Simulation summary

* Si₄Ge₂SnC (Cm): r²SCAN cell volume 320.8 Å³, number of atoms in the cell 16
* thallium lanthanum actinium selenide (Tl₂LaAcSe₄) (P2/m): r²SCAN+rVV10 cell volume 262.1 Å³, number of atoms in the cell 8
* titanium nickel silicide (TiNi₆Si) (P4/mmm): r²SCAN cell volume V 87.12 Å³, number of atoms in the cell 8
* iron beryllium silicide (Fe₃Be₂Si₃) (P4/mmm): PBEsol cell volume V 77.60 Å³, number of atoms in the cell 8